First-principles data

SrNi6As2 [P4/mmm, No. 123] | DFT-r2SCAN | plasma energy: 3.27 eV | rms band velocity at the Fermi level: 2.93 ×10⁵ m/s | figure of merit ρ_0λ: 15.5 ×10⁻¹⁶ Ω m² | min. plasma freq.: 2.71 eV | largest principal plasma frequency: 3.52 eV | ρ_0λ along the best axis: 13.1 ×10⁻¹⁶ Ω m²
Y3Pd2Pt [P21/m, No. 11] | DFT-r2SCAN | plasma energy: 3.36 eV | rms band velocity at the Fermi level: 3.98 ×10⁵ m/s | figure of merit ρ_0λ: 18.4 ×10⁻¹⁶ Ω m² | min. plasma freq.: 2.75 eV | largest principal plasma frequency: 3.92 eV | ρ_0λ along the best axis: 14.0 ×10⁻¹⁶ Ω m²
Y2Ni2Ag [Cmmm] | DFT-r2SCAN | plasma energy: 4.27 eV | rms band velocity at the Fermi level: 4.22 ×10⁵ m/s | figure of merit ρ_0λ: 12.0 ×10⁻¹⁶ Ω m² | min. plasma freq.: 3.96 eV | largest principal plasma frequency: 4.56 eV | ρ_0λ along the best axis: 10.6 ×10⁻¹⁶ Ω m²
Zr2IrGa [P21/m, No. 11] | DFT-r2SCAN | plasma energy: 2.67 eV | rms band velocity at the Fermi level: 3.17 ×10⁵ m/s | figure of merit ρ_0λ: 23.7 ×10⁻¹⁶ Ω m² | min. plasma freq.: 2.10 eV | largest principal plasma frequency: 3.15 eV | ρ_0λ along the best axis: 18.6 ×10⁻¹⁶ Ω m²
ZrPd15Bi4 [P4/mmm, No. 123] | DFT-r2SCAN | plasma energy: 3.11 eV | rms band velocity at the Fermi level: 2.74 ×10⁵ m/s | figure of merit ρ_0λ: 16.9 ×10⁻¹⁶ Ω m² | min. plasma freq.: 2.39 eV | largest principal plasma frequency: 3.41 eV | ρ_0λ along the best axis: 14.1 ×10⁻¹⁶ Ω m²
SmPtSn [Pnma, No. 62] | DFT-r2SCAN | plasma energy: 3.55 eV | rms band velocity at the Fermi level: 4.71 ×10⁵ m/s | figure of merit ρ_0λ: 19.8 ×10⁻¹⁶ Ω m² | min. plasma freq.: 2.89 eV | largest principal plasma frequency: 4.49 eV | ρ_0λ along the best axis: 11.9 ×10⁻¹⁶ Ω m²
K3NaOs2O9 [P63/mmc] | DFT-r2SCAN | plasma energy: 0.37 eV | rms band velocity at the Fermi level: 0.96 ×10⁵ m/s | figure of merit ρ_0λ: 383 ×10⁻¹⁶ Ω m² | min. plasma freq.: 0.24 eV | largest principal plasma frequency: 0.54 eV | ρ_0λ along the best axis: 204 ×10⁻¹⁶ Ω m²
MgPtAu [Cm, No. 8] | DFT-r2SCAN | plasma energy: 6.25 eV | rms band velocity at the Fermi level: 10.3 ×10⁵ m/s | figure of merit ρ_0λ: 13.4 ×10⁻¹⁶ Ω m² | min. plasma freq.: 5.07 eV | largest principal plasma frequency: 7.32 eV | ρ_0λ along the best axis: 9.91 ×10⁻¹⁶ Ω m²
Sc2MgIn5 [Amm2, No. 38] | DFT-r2SCAN | plasma energy: 4.25 eV | rms band velocity at the Fermi level: 6.00 ×10⁵ m/s | figure of merit ρ_0λ: 17.5 ×10⁻¹⁶ Ω m² | min. plasma freq.: 4.05 eV | largest principal plasma frequency: 4.39 eV | ρ_0λ along the best axis: 16.7 ×10⁻¹⁶ Ω m²
Ca6IrAu2 [P21/c, No. 14] | DFT-r2SCAN | plasma energy: 2.32 eV | rms band velocity at the Fermi level: 3.67 ×10⁵ m/s | figure of merit ρ_0λ: 36.3 ×10⁻¹⁶ Ω m² | min. plasma freq.: 1.79 eV | largest principal plasma frequency: 2.65 eV | ρ_0λ along the best axis: 28.6 ×10⁻¹⁶ Ω m²
Sr4Cu3Zn [Pmm2, No. 25] | DFT-r2SCAN | plasma energy: 3.80 eV | rms band velocity at the Fermi level: 5.23 ×10⁵ m/s | figure of merit ρ_0λ: 19.3 ×10⁻¹⁶ Ω m² | min. plasma freq.: 2.89 eV | largest principal plasma frequency: 4.62 eV | ρ_0λ along the best axis: 14.2 ×10⁻¹⁶ Ω m²
Fe2Ni3Rh [Cmmm] | DFT-r2SCAN | plasma energy: 5.30 eV | rms band velocity at the Fermi level: 4.44 ×10⁵ m/s | figure of merit ρ_0λ: 10.1 ×10⁻¹⁶ Ω m² | min. plasma freq.: 4.90 eV | largest principal plasma frequency: 5.75 eV | ρ_0λ along the best axis: 8.27 ×10⁻¹⁶ Ω m²
Cr2TiTe4 [Cm] | DFT-r2SCAN | plasma energy: 1.04 eV | rms band velocity at the Fermi level: 1.94 ×10⁵ m/s | figure of merit ρ_0λ: 106 ×10⁻¹⁶ Ω m² | min. plasma freq.: 0.91 eV | largest principal plasma frequency: 1.19 eV | ρ_0λ along the best axis: 103 ×10⁻¹⁶ Ω m²
CaLaCuSn [F-43m] | DFT-r2SCAN | plasma energy: 2.79 eV | rms band velocity at the Fermi level: 4.97 ×10⁵ m/s | figure of merit ρ_0λ: 34.3 ×10⁻¹⁶ Ω m²
V5Mo2Al2 [P-1, No. 2] | DFT-r2SCAN | plasma energy: 2.48 eV | rms band velocity at the Fermi level: 2.01 ×10⁵ m/s | figure of merit ρ_0λ: 17.4 ×10⁻¹⁶ Ω m² | min. plasma freq.: 2.07 eV | largest principal plasma frequency: 2.93 eV | ρ_0λ along the best axis: 13.0 ×10⁻¹⁶ Ω m²
ScNiRuSi2 [I-4m2, No. 119] | DFT-r2SCAN | plasma energy: 4.23 eV | rms band velocity at the Fermi level: 4.47 ×10⁵ m/s | figure of merit ρ_0λ: 14.0 ×10⁻¹⁶ Ω m² | min. plasma freq.: 3.72 eV | largest principal plasma frequency: 5.10 eV | ρ_0λ along the best axis: 10.6 ×10⁻¹⁶ Ω m²